Computed values

1. Hf₂RuAu (No. 225): r²SCAN+D3(BJ)+SOC formation energy -0.53 eV per atom
2. GaAsO₄ (No. 65): r²SCAN, quasi-harmonic to first order mean linear thermal expansion at 300 K by r2SCAN 8.0 10⁻⁶/K, mean linear thermal expansion from 300 to 1000 K by r2SCAN 9.7 10⁻⁶/K, mean Grüneisen parameter at 300 K by r2SCAN 1.54, thermal pressure coefficient at 300 K by r2SCAN 4.60 MPa/K
3. MnNiCu₂ (No. 139): SevenNet-0 (machine-learned potential) formation energy 0.02 eV per atom
4. Tl₂CeS₂Br₂ (No. 139): DFT-HSE06 calculated least direct gap 1.64 eV, calculated band gap with spin-orbit coupling 1.47 eV, calculated least direct gap with spin-orbit coupling 1.47 eV